r²SCAN+rVV10 gives C18H20MnN4O8 (space group No. 2) an elastic constant C44 of 7.8 GPa, an elastic constant C55 of 17.9 GPa, an elastic constant C66 of 6.2 GPa, an elastic constant C14 of -3.5 GPa, an elastic constant C15 of -5.2 GPa and an elastic constant C16 of 5.4 GPa.
r²SCAN predicts that VW (space group No. 65) has an elastic constant C11 of 393 GPa, an elastic constant C12 of 199 GPa, an elastic constant C13 of 187 GPa, an elastic constant C22 of 365 GPa, an elastic constant C23 of 203 GPa and an elastic constant C33 of 368 GPa.
r²SCAN gives Ta2RhAu (space group No. 47) an elastic constant C44 of 127 GPa, an elastic constant C55 of 21.2 GPa and an elastic constant C66 of 135 GPa.
r²SCAN+rVV10 and r²SCAN predicts that SrCaMgSbP (space group No. 36) has an elastic constant C44 of 20.8 GPa, an elastic constant C55 of 37.2 GPa and an elastic constant C66 of 39.2 GPa.
r²SCAN gives Zn2SnSiP4 (space group I-4) an elastic constant C16 of -0.9 GPa.
r²SCAN gives Na3B6O10Cl (space group P212121) an elastic constant C11 of 45.8 GPa, an elastic constant C12 of 43.4 GPa, an elastic constant C13 of 9.1 GPa, an elastic constant C22 of 115 GPa, an elastic constant C23 of 12.5 GPa and an elastic constant C33 of 140 GPa.
r²SCAN predicts that ordered Ta0.0625Nb0.9375 (space group No. 65) has an elastic constant C44 of 58.4 GPa, an elastic constant C55 of 15.2 GPa and an elastic constant C66 of 11.6 GPa.
r²SCAN gives Sc3AuN (space group No. 74) an elastic constant C44 of 70.6 GPa, an elastic constant C55 of 38.2 GPa and an elastic constant C66 of 76.8 GPa.
r²SCAN predicts that MoO3 (space group No. 191) has an elastic constant C11 of 369 GPa, an elastic constant C12 of 85.7 GPa, an elastic constant C13 of 36.7 GPa, an elastic constant C33 of 544 GPa and an elastic constant C44 of 59.6 GPa.
r²SCAN gives Hf2PdSb3 (space group No. 115) an elastic constant C11 of 151 GPa, an elastic constant C12 of 104 GPa, an elastic constant C13 of 76.9 GPa, an elastic constant C33 of 176 GPa, an elastic constant C44 of 26.5 GPa and an elastic constant C66 of 93.9 GPa.
r²SCAN+rVV10 predicts that C9H19NO7 (space group P1) has an elastic constant C11 of 28.9 GPa, an elastic constant C12 of 20.9 GPa, an elastic constant C13 of 10.6 GPa, an elastic constant C22 of 39.3 GPa, an elastic constant C23 of 16.2 GPa and an elastic constant C33 of 29.4 GPa.
r²SCAN gives PtSnO4 (space group P2/m) an elastic constant C44 of 104 GPa, an elastic constant C55 of 213 GPa, an elastic constant C66 of 94.9 GPa, an elastic constant C15 of 33.0 GPa, an elastic constant C25 of -4.0 GPa and an elastic constant C35 of 30.9 GPa.
r²SCAN+rVV10 gives Sr2Sn(OH)8 (space group No. 14) an elastic constant C46 of 2.0 GPa.
r²SCAN predicts that Y2ZrRhPt2Zn3 (space group Amm2) has an elastic constant C11 of 143 GPa, an elastic constant C12 of 111 GPa, an elastic constant C13 of 99.5 GPa, an elastic constant C22 of 155 GPa, an elastic constant C23 of 98.3 GPa and an elastic constant C33 of 156 GPa.
r²SCAN gives Ca2Rh4Ge3Sb (space group P-4m2) an elastic constant C11 of 166 GPa, an elastic constant C12 of 91.8 GPa, an elastic constant C13 of 105 GPa, an elastic constant C33 of 169 GPa, an elastic constant C44 of 37.3 GPa and an elastic constant C66 of 49.3 GPa.
r²SCAN predicts that Ba3SrY8Cu4O20 (space group No. 6) has an elastic constant C46 of 1.9 GPa.
r²SCAN predicts that Sr3ZrSi2O9 (space group P21/c) has an elastic constant C11 of 189 GPa, an elastic constant C12 of 60.0 GPa, an elastic constant C13 of 73.4 GPa, an elastic constant C22 of 176 GPa, an elastic constant C23 of 69.2 GPa and an elastic constant C33 of 171 GPa.
r²SCAN predicts that MgNb5O8 (space group No. 83) (remark: elastically unstable) has an elastic constant C11 of 260 GPa, an elastic constant C12 of 170 GPa, an elastic constant C13 of 80.4 GPa, an elastic constant C33 of 508 GPa, an elastic constant C44 of 25.7 GPa and an elastic constant C66 of -18.7 GPa.
r²SCAN predicts that Cu2MgCr4S8 (space group No. 166) has an elastic constant C11 of 167 GPa, an elastic constant C12 of 56.5 GPa, an elastic constant C13 of 54.7 GPa, an elastic constant C33 of 212 GPa, an elastic constant C44 of 47.5 GPa and an elastic constant C14 of 0.3 GPa.
r²SCAN+U gives ScV2O6 (space group No. 8) an elastic constant C46 of 4.1 GPa.
r²SCAN+rVV10 gives AgB2AsO6 (space group No. 15) an elastic constant C44 of 32.8 GPa, an elastic constant C55 of 28.7 GPa, an elastic constant C66 of 15.2 GPa, an elastic constant C15 of -0.4 GPa, an elastic constant C25 of 3.6 GPa and an elastic constant C35 of -19.2 GPa.
r²SCAN gives Sr2RhNbO6 (space group No. 148) an elastic constant C15 of -6.5 GPa.
r²SCAN predicts that natrolite (Na2Al2Si3O10·2H2O) has an elastic constant C44 of 28.4 GPa, an elastic constant C55 of 27.6 GPa and an elastic constant C66 of 53.0 GPa.
r²SCAN predicts that Cu5Al (space group No. 65) has an elastic constant C44 of 101 GPa, an elastic constant C55 of 93.1 GPa and an elastic constant C66 of 95.0 GPa.